Computed values

rev-vdW-DF2 run on WNbTe4 (No. 187) finished: unit cell volume (Z = 1) = 155.9 Å³
GGA-PBEsol run on Mg2SnSiO6 (Cm) finished: unit cell volume = 232.8 Å³, number of formula units Z = 2, volume per atom = 11.64 Å³
PET-MAD-S 1.6 (machine-learned potential) run on ScPtGa (Pnma) finished: unit cell volume = 207.3 Å³, number of atoms in the cell = 12
GGA-PBEsol run on rocksalt magnesium selenide (No. 225) finished: unit cell volume = 161.3 Å³, number of atoms in the cell = 8, volume per atom = 20.17 Å³
r2SCAN+rVV10 run on Co2Sr3O6 (No. 167) finished: unit cell volume (hexagonal axes, 66 atoms) = 821.7 Å³
GGA-PBE run on α-cristobalite SiO2 (P41212) finished: unit cell volume (Z = 4) = 169.9 Å³
r²SCAN run on BaPb3Cu4Te8 (I4mm) finished: unit cell volume = 956.3 Å³, number of atoms in the cell = 32
r²SCAN run on PtNiNb4 (No. 99) finished: unit cell volume (6 atoms) = 98.27 Å³
MEAM (force field) run on Al6Co (No. 71) finished: unit cell volume (14 atoms) = 211.0 Å³
r2SCAN+rVV10 run on NbCO4 (No. 14) finished: unit cell volume = 627.4 Å³, number of atoms in the cell = 48
r²SCAN run on GaTi3C (No. 10) finished: unit cell volume = 72.10 Å³, number of formula units Z = 1
PBEsol+D3(BJ) run on AuNaRb2O (No. 123) finished: unit cell volume (5 atoms) = 130.5 Å³
r²SCAN run on In3AlN4 (R-3m) finished: unit cell volume (hexagonal axes) = 277.4 Å³, number of atoms in the cell = 24
OFR2 run on MnPt3 (P4/mmm) (remark: not the ground state) finished: unit cell volume = 58.81 Å³, number of formula units Z = 1
SevenNet-l3i5+D3(BJ) (machine-learned potential) run on Al2GaIn3P4As2 (No. 8) finished: unit cell volume (Z = 2) = 566.1 Å³
r²SCAN run on Zn3Cu2Li19Si8 (No. 81) finished: unit cell volume (Z = 1) = 432.3 Å³, volume per atom = 13.51 Å³
GGA-PBE run on Cr23B2C4 (No. 44) finished: unit cell volume (58 atoms) = 593.9 Å³
r2SCAN+rVV10 run on MgCu2SiSe2S2 (No. 5) finished: unit cell volume = 319.2 Å³, number of formula units Z = 2
PET-MAD-S 1.6 (machine-learned potential) run on Sc3In2AlN6 (C2/m) finished: unit cell volume (Z = 2) = 269.7 Å³, volume per atom = 11.24 Å³
r2SCAN+U run on Mg2CoTa2O8 (C2/c) finished: unit cell volume = 577.2 Å³, number of atoms in the cell = 52
GGA-PBEsol run on lithium strontium orthosilicate (No. 152) finished: unit cell volume = 270.2 Å³, number of formula units Z = 3
r²SCAN run on GaAg4Mg3 (No. 71) finished: unit cell volume (Z = 2) = 284.6 Å³
r²SCAN run on GePb11 (No. 157) finished: unit cell volume (Z = 1) = 480.8 Å³, volume per atom = 40.06 Å³
r2SCAN+U run on Cs3CoO3(O2) (Imma) finished: unit cell volume = 947.5 Å³, number of atoms in the cell = 36, volume per atom = 26.32 Å³